[PBEsol on HSE06 bands+SOC] ordered Mg0.5Zn0.5Te (space group #115), (100)-plane biaxial strain: +1%: orientation-averaged electron mobility at 300 K = 586.0 cm² V⁻¹ s⁻¹, directionally averaged electron mobility in the plane of the applied strain at T = 300 K = 590.7 cm² V⁻¹ s⁻¹, out-of-plane electron mobility at 300 K under in-plane strain = 576.7 cm² V⁻¹ s⁻¹, orientation-averaged mobility of holes at 300 K = 75.20 cm² V⁻¹ s⁻¹, mean mobility of holes parallel to the strained plane at 300 K = 50.50 cm² V⁻¹ s⁻¹, mobility of holes along the normal to the strained plane at T = 300 K = 124.6 cm² V⁻¹ s⁻¹
[PBEsol on HSE06 bands+SOC] InAlN2 (space group Pmc21), -2.4% biaxial strain in the (010) plane: orientation-averaged electron mobility at 300 K = 631.4 cm² V⁻¹ s⁻¹, directionally averaged electron mobility in the plane of the applied strain at T = 300 K = 574.9 cm² V⁻¹ s⁻¹, out-of-plane electron mobility at 300 K under in-plane strain = 744.2 cm² V⁻¹ s⁻¹, orientation-averaged mobility of holes at 300 K = 35.06 cm² V⁻¹ s⁻¹, mean mobility of holes parallel to the strained plane at 300 K = 49.61 cm² V⁻¹ s⁻¹, mobility of holes along the normal to the strained plane at T = 300 K = 5.941 cm² V⁻¹ s⁻¹